At the MN15 level, tetragonal bismuth oxybromide ((001) plane strained biaxially by -4.5%, remaining dimensions unchanged) shows a computed band gap of 4.96 eV. In experiments on unstrained BiOBr (P4/nmm), the band gap is 2.75 eV. According to DFT (r2SCAN), rhombohedral AgCuPd2 (R-3m, no. 166) has a stiffness coefficient c11 of 240 GPa, a stiffness coefficient c12 of 112 GPa, a stiffness coefficient c13 of 110 GPa, a stiffness coefficient c33 of 259 GPa, a stiffness coefficient c44 of 46.6 GPa and a stiffness coefficient c14 of 23.4 GPa. At the r2SCAN + spin-orbit coupling level, electrons in YbMgSn (P-62m) (remark: The undoped crystal's own electrons and holes change the coefficient by 10 μV/K or more up to 10²⁰ per cm³ at 300 K, up to 10²¹ at 600 K and up to 10²¹ at 900 K, and the second set's often at heavier doping and lower temperature too. Those values hang on the overlap, and on giving electrons and holes the same relaxation time. r2SCAN can close a real gap) shows a maximum PF/τ at 300 K with a Seebeck coefficient of at least 100 μV/K in magnitude of 34 ×10¹⁰ W/(m K² s). At the r2SCAN+rVV10 level, monoclinic tantalum triselenide (P2_1/m, no. 11) shows a one-dimensional rms displacement of Ta atoms at 298 K of 0.075 angstrom and a one-dimensional rms displacement of Se atoms at 298 K of 0.085 angstrom. According to r2SCAN+rVV10, orthorhombic GaInS5Sn2 (Cmc2_1, no. 36) has a computed lowest direct bandgap of 1.30 eV and a computed band gap including spin-orbit coupling of 0.85 eV. At the r2SCAN+rVV10 level, monoclinic Br4KNbO (C2, no. 5) shows an occupation n_4p per Br atom of 5.4 and a centre of gravity of the occupied Br 4p states with respect to the top of the valence band of -1.29 eV. According to HSE06 + spin-orbit coupling, Sr3Al2Ge2 (Immm) has a Seebeck coefficient α at 300 K without doping of -1 μV K⁻¹, a Seebeck coefficient α at 600 K without doping of -3 μV K⁻¹ and a Seebeck coefficient α at 900 K without doping of -6 μV K⁻¹. According to r2SCAN shifted to the HSE06 gap, tetragonal Pd4Rb2S17U6 (P4/mnc, no. 128) has a computed absorption onset relative to the band gap of 0.11 eV, a direct absorption onset at α = 10 μm⁻¹ of 2.09 eV, an α at 589 nm (direct transitions only) of 12 per μm and a η_max of an ideal 0.5 μm thick solar cell (direct transitions only) of 25.5 %. According to DFT (PBEsol), the (20-21) surface of NbMnSi (P-62m) has a surface energy of 2.72 J m⁻². At the r2SCAN+rVV10 level, rhombohedral AsCaIMg (R-3m, no. 166) shows a B0 of 27 GPa. According to r2SCAN+rVV10, tetragonal AlBCu2S4 (I-4, no. 82) has a formation energy of -0.76 eV/atom. At the LDA+U level, monoclinic CuF8Sr2 (C2/m, no. 12) shows a total magnetic moment per atom of 0.09 μ_B/atom. According to DFT (r2SCAN), orthorhombic CaLaNi2 (Amm2, no. 38) has a total magnetic moment per atom of 0.00 μ_B/atom. At the TPSSh level, a neutral Va_O center (next to 1 Ta) in monoclinic O6Ta2V (C2/m, no. 12) (36-site supercell) shows a computed largest eigenvalue gap in the neighborhood of the Fermi level of 1.260 eV, a computed HOMO-LUMO energy gap ΔEHL of 1.260 eV, a total spin magnetic moment of the cell of 12 μB and a maximum local spin moment of 2.641 μB. At the DFT (r2SCAN) level, cubic DyNaO8Pd6 (Pm-3, no. 200) shows a minimum Pd–O interatomic distance of 2.04 angstrom, a minimum Dy–O interatomic distance of 2.40 angstrom and a minimum Na–O interatomic distance of 2.58 angstrom. At the hybrid DFT (HSE06) level, tetragonal BrLa3O4 (P4/mmm, no. 123) shows a computed band gap of 3.91 eV. According to SevenNet-l3i5 (machine-learned potential), monoclinic Mg2O3Zn (P2_1/m, no. 11) has a volume per atom of 9.8 Å3/atom. At the DFT (r2SCAN) level, La2MgTiO6 (P21/c) shows a Frohlich parameter (hole) of 3.7 and a Fröhlich α for electrons of 4.0. According to DFT (r2SCAN), monoclinic Ti5Zn2 (C2/m, no. 12) has a density ρ of 5.466 g/cc, a mean nearest-neighbour distance of 2.760 angstrom, an a-axis lattice constant of 9.347 angstrom, a length of lattice vector b of 3.801 angstrom, a c of 6.375 angstrom and a lattice angle β of the conventional cell of 96.94 °. At the DFT (r2SCAN) level, monoclinic CuZn13 (C2/m, no. 12) shows an ε″ (interband, 0.5 eV) of 154, an ε″ (interband, 0.75 eV) of 86, an ε″ (interband, 1 eV) of 67, an ε″ (interband, 1.25 eV) of 68, an ε″ (interband, 1.5 eV) of 56 and an ε″ (interband, 2 eV) of 35. According to DFT (r2SCAN), trigonal InNaP2Se6 (P-31c, no. 163) has a total magnetic moment per atom of 0.00 μ_B/atom. At the DFT (LDA) level, the (001) surface of CdGa2SnO6 (C2/c) (5.5 Å film) shows a computed direct gap Eg,dir of 1.161 eV. According to HSE06 + spin-orbit coupling, CB electrons in orthorhombic Ba2O3Sr (Fddd, no. 70) has a maximum PF/τ at 300 K of 11 ×10¹⁰ W/(m K² s), a maximum PF/τ at 600 K of 29 ×10¹⁰ W/(m K² s) and a maximum PF/τ at 900 K of 47 ×10¹⁰ W/(m K² s). At the DFT (r2SCAN) level, monoclinic Ir3La6Sn (P2_1/m, no. 11) shows an occupation n_5s per Sn atom of 1.4, a normalized first moment of the occupied Sn 5s projected density of states about EF of -6.86 eV, an occupation n_5p per Sn atom of 3.0 and a normalized first moment of the occupied Sn 5p projected density of states about EF of -1.35 eV.